DFT results

Within r²SCAN+rVV10, Ca3In5Br12 [P-62m] is found to have a minimum Ca–Br interatomic distance of 2.86 Å and a minimum In–Br interatomic distance of 3.14 Å.

InAlVCl6 [P-31c] was studied in r²SCAN+U+rVV10, where its minimum Al–Cl interatomic distance equals 2.33 Å, its minimum V–Cl interatomic distance equals 2.48 Å and its minimum In–Cl interatomic distance equals 3.14 Å.

the chromium titanium niobium oxide Cr3Ti3Nb2O16 [P1, no. 1] was studied in r²SCAN+U, where its minimum Cr–O interatomic distance equals 1.84 Å, its minimum Nb–O interatomic distance equals 1.88 Å and its minimum Ti–O interatomic distance equals 1.89 Å.

MgIn6Bi2 intermetallic [C2/c, no. 15] was studied in r²SCAN+rVV10, where its NN In–In separation equals 3.03 Å and its minimum Mg–Bi interatomic distance equals 3.05 Å.

Within r2SCAN meta-GGA, Cs3Pu(PO4)2 [C2/m, no. 12] is found to have a minimum P–O interatomic distance of 1.52 Å, a minimum Pu–O interatomic distance of 2.35 Å and a minimum Cs–O interatomic distance of 2.93 Å.

Ba4Ir2O9 [P-3m1] was studied in r2SCAN meta-GGA, where its minimum Ir–O interatomic distance equals 1.90 Å and its minimum Ba–O interatomic distance equals 2.53 Å.

Within r²SCAN+rVV10, the rubidium strontium niobium arsenide Rb5SrNbAs4 [Cc, no. 9] is found to have a minimum Nb–As interatomic distance of 2.49 Å, a minimum Sr–As interatomic distance of 3.17 Å and a minimum Rb–As interatomic distance of 3.37 Å.

the barium strontium magnesium fluoride BaSrMgF6 [P-31c, no. 163] was studied in r2SCAN meta-GGA, where its minimum Mg–F interatomic distance equals 2.00 Å, its minimum Sr–F interatomic distance equals 2.40 Å and its minimum Ba–F interatomic distance equals 2.62 Å.

Within r2SCAN meta-GGA, MnNi6Sn intermetallic [P-6m2, no. 187] is found to have a NN Ni–Ni separation of 2.45 Å, a minimum Mn–Ni interatomic distance of 2.58 Å and a minimum Ni–Sn interatomic distance of 2.58 Å.

Within r2SCAN meta-GGA, lithium arsenide (Li3As) [P63/mmc, no. 194] is found to have a minimum Li–As interatomic distance of 2.51 Å and a NN Li–Li separation of 2.57 Å.

Rb2NbCl5F [I4mm, no. 107] was studied in r²SCAN+rVV10, where its minimum Nb–F interatomic distance equals 1.90 Å, its minimum Nb–Cl interatomic distance equals 2.38 Å and its minimum Rb–Cl interatomic distance equals 3.44 Å.

Within r2SCAN meta-GGA, MgAu5In4 intermetallic [P1, no. 1] is found to have a minimum Mg–Au interatomic distance of 2.74 Å, a minimum Au–In interatomic distance of 2.80 Å and a NN Au–Au separation of 2.81 Å.

Within r²SCAN+rVV10, C13H13ClN2O [P-1, no. 2] is found to have a minimum H–O interatomic distance of 0.97 Å, a minimum H–N interatomic distance of 1.02 Å, a minimum C–H interatomic distance of 1.08 Å, a minimum C–N interatomic distance of 1.33 Å, a NN C–C separation of 1.35 Å and a minimum H–Cl interatomic distance of 2.18 Å.

Within r2SCAN meta-GGA, ReO3-type calcium hexafluorozirconate is found to have a minimum Zr–F interatomic distance of 2.01 Å and a minimum Ca–F interatomic distance of 2.25 Å.

Within r2SCAN meta-GGA, the gadolinium cobalt silicide GdCo9Si2 [I41/amd, no. 141] is found to have a NN Co–Co separation of 2.33 Å, a minimum Co–Si interatomic distance of 2.35 Å and a minimum Gd–Co interatomic distance of 3.05 Å.

Within r²SCAN+U, K2PuBr4Cl2 [C2/m, no. 12] is found to have a minimum Pu–Cl interatomic distance of 2.59 Å, a minimum Pu–Br interatomic distance of 2.76 Å and a minimum K–Cl interatomic distance of 3.14 Å.

Within r²SCAN+rVV10, C13H10F2N2O3 [P-1, no. 2] is found to have a NN C–C separation of 1.38 Å.

Mo3Te2Se4 [P3m1, no. 156] was studied in r²SCAN+rVV10, where its minimum Mo–Se interatomic distance equals 2.54 Å and its minimum Mo–Te interatomic distance equals 2.69 Å.

Within r²SCAN+rVV10, La8Sn3Bi3 intermetallic [C2, no. 5] is found to have a minimum La–Sn interatomic distance of 3.22 Å and a minimum La–Bi interatomic distance of 3.27 Å.

Within r2SCAN meta-GGA, LuNiAl4 intermetallic [Cmcm, no. 63] is found to have a minimum Ni–Al interatomic distance of 2.30 Å, a NN Al–Al separation of 2.59 Å and a minimum Lu–Al interatomic distance of 2.95 Å.

Within r²SCAN+U, Mo2O4(PO4) [P212121, no. 19] is found to have a minimum P–O interatomic distance of 1.52 Å and a minimum Mo–O interatomic distance of 1.80 Å.

As3Se4 [C2/m] was studied in r²SCAN+rVV10, where its minimum As–Se interatomic distance equals 2.39 Å.

Within r2SCAN meta-GGA, NiPtGa2 intermetallic [C2/m, no. 12] is found to have a minimum Ni–Ga interatomic distance of 2.38 Å and a minimum Pt–Ga interatomic distance of 2.55 Å.

Zr4IrZn [I422] was studied in r2SCAN meta-GGA, where its minimum Ir–Zn interatomic distance equals 2.67 Å and its minimum Zr–Ir interatomic distance equals 2.84 Å.